Crystal & Symmetry & Method & Unit cell volume [Å³] & Number of atoms in the cell & Volume per atom [Å³] \\
\hline
Hg4Se3Te & P3m1 & DFT (r2SCAN) & 248.4 & 8 & 31.05 \\